| compound | space group | theory | result |
|---|---|---|---|
| BaPtPb3 | I4mm | LDA | unit-cell volume (10 atoms) 284.2 Å³ |
| monoclinic InTaO4 | - | r²SCAN | volume of the conventional unit cell 145.1 Å³; number of formula units Z 2; volume per atom 12.09 Å³ |
| Ta3Ru2CN4 | P3m1 | LDA | conventional cell volume (10 atoms) 102.8 Å³ |
| titanium aluminum boride (Ti2AlB6) | P6/mmm | r²SCAN | volume of the unit cell 76.59 Å³; number of formula units Z 1; volume per atom 8.510 Å³ |
| ScCuTe2 | P3m1 | PBE | cell volume (4 atoms) 105.5 Å³; volume per atom 26.38 Å³ |
| Sc2AsS | R-3m | r²SCAN | unit-cell volume (hexagonal axes) 229.9 Å³; number of atoms in the cell 12; volume per atom 19.16 Å³ |
| tin silicide (SnSi3) | P3m1 | PBE | unit cell volume 95.69 Å³; number of formula units Z 1 |
| LiNO3 | R-3c | MACE-MPA-0 (machine-learned potential) | cell volume V (hexagonal axes, Z = 6) 310.4 Å³; volume per atom 10.35 Å³ |
| intermetallic InSn | P4/mmm | TPSS | volume of the unit cell (2 atoms) 53.40 Å³ |
| ZrPd3Au2 | Cmmm | HSE06 | cell volume 198.0 Å³; number of atoms in the cell 12 |
| cubic Rb2Te | - | LDA | cell volume V (Z = 4) 563.7 Å³ |
| ordered Ba0.5Sr0.5Mg | P4/mmm | PBEsol | volume of the unit cell (4 atoms) 148.5 Å³; volume per atom 37.12 Å³ |
| fluorite CeO2 | - | PBEsol | volume of the conventional unit cell 157.3 Å³; number of formula units Z 4; volume per atom 13.11 Å³ |
| scandium telluride (Sc5Te3) | P6_3/mcm | r²SCAN | unit-cell volume (Z = 2) 363.8 Å³ |
| scandium indium bromide (ScIn3Br6) | R-3 | vdW-DF-cx | unit-cell volume (hexagonal axes, Z = 3) 1004 Å³ |
| potassium titanium fluoride (K2TiF5) | Immm | SevenNet-0 (machine-learned potential) | volume of the conventional unit cell 284.1 Å³; number of atoms in the cell 16 |
| hafnium tungsten nitride (HfWN2) | P-6 | r²SCAN | unit cell volume 138.1 Å³; number of formula units Z 3 |
| LiFeO2 | Pnnm | r²SCAN | unit cell volume (8 atoms) 68.80 Å³ |
| PdPt3Sc4O14 | Pmna | r²SCAN | cell volume V 477.4 Å³; number of atoms in the cell 44; volume per atom 10.85 Å³ |
| potassium strontium cadmium oxide (K2SrCd2O4) | C2/m | PBEsol | unit cell volume (18 atoms) 330.3 Å³; volume per atom 18.35 Å³ |
| strontium indium phosphide (SrIn2P2) | P6_3/mmc | r2SCANh | unit-cell volume 262.5 Å³; number of atoms in the cell 10 |
| intermetallic Ir4Al3Sn3 | P2/m | PET-OMat-S (machine-learned potential) | unit cell volume (10 atoms) 179.9 Å³ |
| niobium molybdenum silicide (NbMoSi4) | P4/mmm | WC | unit cell volume (Z = 1) 83.97 Å³ |
| indium vanadium oxide (InVO4) | Cmcm | rev-vdW-DF2 | unit cell volume 329.0 Å³; number of formula units Z 4; volume per atom 13.71 Å³ |
| PtCu2 | Cmcm | EAM (force field) | cell volume (Z = 4) 145.5 Å³ |
| NiCuGa | Amm2 | SevenNet-l3i5 (machine-learned potential) | volume of the conventional unit cell 172.7 Å³; number of atoms in the cell 12 |
| La2Zr2O7 | C2/m | SCAN+rVV10 | unit cell volume 394.2 Å³; number of formula units Z 2 |
| V2SiMoC4 | P3m1 | PBEsol | volume of the unit cell 90.54 Å³; number of atoms in the cell 8; volume per atom 11.32 Å³ |
| LuBS3 | C2/m | PBEsol | unit-cell volume 338.4 Å³; number of atoms in the cell 20 |
| hafnium titanium tungsten carbide (Hf2TiW3C2) | P3m1 | r²SCAN | unit cell volume 119.1 Å³; number of formula units Z 1 |
| LiSi6N4 | Cc | r²SCAN | unit cell volume (Z = 8) 1148 Å³; volume per atom 13.04 Å³ |
| niobium tungsten sulfide (NbWS4) | P-6m2 | rVV10 | volume of the unit cell 115.8 Å³; number of atoms in the cell 6 |